## VCrSi4 (C2/m)
r2SCAN meta-GGA results
ΔH_f: -0.32 eV/atom

## MgAgAl4 (C2/m)
r2SCAN meta-GGA results
shortest Al–neighbor distance in the first coordination shell: 2.822 Å
maximum distance from Al to its first-shell neighbors: 3.018 Å

## Hf2CAs (R3m)
r2SCAN meta-GGA results
Hf–C nearest-neighbor distance: 2.30 Å
Hf–As nearest-neighbor distance: 2.72 Å

## GeSbTe3 (P2_1/m)
rVV10 results
lowest Γ-point phonon frequency excluding acoustic modes (imaginary reported as negative): 33.08 cm⁻¹